Calculated properties

Q: What does r2SCAN+U give for Sr2ScCrO6 [#12]?
A: The average net Bader charge per Sr atom is 1.63 e, the average net Bader charge per Sc atom is 2.06 e, the average net Bader charge per Cr atom is 2.23 e and the average net Bader charge per O atom is -1.26 e.

Q: What does r²SCAN give for Li2RhCl6 [#14]?
A: The average net Bader charge per Li atom is 0.92 e, the average net Bader charge per Rh atom is 1.17 e and the average net Bader charge per Cl atom is -0.50 e.

Q: What does r²SCAN give for Na2RuO4 [#14]?
A: The average net Bader charge per Na atom is 0.89 e, the average net Bader charge per Ru atom is 2.19 e and the average net Bader charge per O atom is -0.99 e.

Q: What does r²SCAN give for CaAgIn6 [P4/mmm]?
A: The average net Bader charge per Ca atom is 1.43 e, the average net Bader charge per Ag atom is -0.57 e and the average net Bader charge per In atom is -0.14 e.

Q: What does r2SCAN+rVV10 give for C13H10AgF3N4O3S [P-1]?
A: The average net Bader charge per F atom is -0.68 e.

Q: What does r²SCAN give for MnAl [Pmma]?
A: The average net Bader charge per Mn atom is -0.48 e and the average net Bader charge per Al atom is 0.48 e.

Task: estimate the r²SCAN result for Rb2PbP4O12 [#82].
Answer: average net Bader charge per Rb atom 0.90 e, average net Bader charge per Pb atom 1.60 e, average net Bader charge per P atom 3.85 e and average net Bader charge per O atom -1.57 e

Q: What does r²SCAN give for HfZr2Fe [C2/m]?
A: The average net Bader charge per Hf atom is 0.43 e, the average net Bader charge per Zr atom is 0.73 e and the average net Bader charge per Fe atom is -1.90 e.

Task: estimate the r²SCAN result for Rb2PuO5 [P4/mmm].
Answer: average net Bader charge per Rb atom 0.90 e, average net Bader charge per Pu atom 2.74 e and average net Bader charge per O atom -0.91 e

Q: What does r²SCAN give for YIn5 [#65]?
A: The average net Bader charge per Y atom is 1.47 e and the average net Bader charge per In atom is -0.29 e.

Task: estimate the r²SCAN result for NbMo2Fe9 [#166].
Answer: average net Bader charge per Nb atom 1.17 e, average net Bader charge per Mo atom 0.32 e and average net Bader charge per Fe atom -0.20 e

Q: What does r2SCAN+rVV10 give for Y5NiBi2 [#62]?
A: The average net Bader charge per Y atom is 1.35 e, the average net Bader charge per Ni atom is -2.72 e and the average net Bader charge per Bi atom is -2.01 e.

Task: estimate the r2SCAN+rVV10 result for Mg2HgSe3 [#9].
Answer: average net Bader charge per Mg atom 1.65 e, average net Bader charge per Hg atom 0.44 e and average net Bader charge per Se atom -1.25 e

Q: What does r²SCAN give for CsRbTl2F4 [#10]?
A: The average net Bader charge per Cs atom is 0.88 e, the average net Bader charge per Rb atom is 0.89 e, the average net Bader charge per Tl atom is 0.82 e and the average net Bader charge per F atom is -0.85 e.

Q: What does r2SCAN+rVV10 give for C6H5BrN2O [#14]?
A: The average net Bader charge per C atom is 0.45 e, the average net Bader charge per H atom is 0.26 e, the average net Bader charge per O atom is -1.27 e, the average net Bader charge per N atom is -1.32 e and the average net Bader charge per Br atom is -0.10 e.

Q: What does r²SCAN give for La2Ag4Zn3Al [P-4m2]?
A: The average net Bader charge per La atom is 1.56 e, the average net Bader charge per Ag atom is -0.93 e, the average net Bader charge per Zn atom is -0.10 e and the average net Bader charge per Al atom is 0.91 e.

Task: estimate the r²SCAN result for Ag6SnBi [#187].
Answer: average net Bader charge per Ag atom -0.05 e, average net Bader charge per Sn atom 0.20 e and average net Bader charge per Bi atom 0.12 e

Q: What does r2SCAN+rVV10 give for BiGa2Te4 [#87]?
A: The average net Bader charge per Bi atom is 0.64 e, the average net Bader charge per Ga atom is 0.69 e and the average net Bader charge per Te atom is -0.50 e.

Q: What does r²SCAN give for Fe3Ir [P63/mmc]?
A: The average net Bader charge per Fe atom is 0.40 e and the average net Bader charge per Ir atom is -1.20 e.

Q: What does r²SCAN give for Rh10As4P [#166]?
A: The average net Bader charge per Rh atom is -0.09 e, the average net Bader charge per As atom is 0.22 e and the average net Bader charge per P atom is 0.06 e.

Q: What does r²SCAN give for BaCaBiSbO6 [P222]?
A: The average net Bader charge per Ba atom is 1.59 e, the average net Bader charge per Ca atom is 1.64 e, the average net Bader charge per Bi atom is 1.96 e, the average net Bader charge per Sb atom is 3.01 e and the average net Bader charge per O atom is -1.37 e.

Task: estimate the r²SCAN result for BaMg11Au [C2/m].
Answer: average net Bader charge per Ba atom 1.00 e and average net Bader charge per Au atom -4.65 e

Q: What does r²SCAN give for Sr2Ag3AlGe4 [#115]?
A: The average net Bader charge per Sr atom is 1.41 e, the average net Bader charge per Ag atom is -0.45 e, the average net Bader charge per Al atom is 1.45 e and the average net Bader charge per Ge atom is -0.73 e.

Task: estimate the r²SCAN result for Ti3Rh2Cu [#65].
Answer: average net Bader charge per Ti atom 1.40 e, average net Bader charge per Rh atom -1.60 e and average net Bader charge per Cu atom -1.00 e